r2SCAN+rVV10 predicts that N2H8Mo4O13 (P-1) has a DOS effective mass md* of the conduction band of 11 m0, a Nc at room temperature of 9.6e+20 per cm³, an energy offset of the second conduction band from the first of 0.02 eV, a hole effective mass of 24 m0, a hole density-of-states effective mass of 14 m0 and a valence-band effective DOS at room temperature of 1.2e+21 per cm³. HSEsol gives ordered BeTe0.8Se0.2 (I-4) a calculated band gap of 2.62 eV. DFT-PBEsol predicts that GaPt5P (P4/mmm) (remark: without LO-TO splitting) has an ω_max(Γ) of 361 cm-1. r2SCAN+rVV10 gives RbKSn2Br6 (R3) a calculated minimum direct band gap with spin-orbit coupling of 2.17 eV. DFT-r2SCAN gives Pd3InSb2 (P21/m) a total DOS at the Fermi energy calculated with SOC of 0.32 per eV per atom. r2SCAN+rVV10 gives SiO2(10-10) (P3_221)/SrCu2O2(100) (I4_1/amd) a shortest interfacial contact distance of 1.65 Å. DFT-HSE06 predicts that MoSn2KF8 (P-1) has a calculated smallest direct gap of 3.66 eV. r2SCAN+rVV10 predicts that PbFCl-type BaBrF has an average Ba Bader charge of 1.64 e, an average Br Bader charge of -0.78 e and an average F Bader charge of -0.86 e.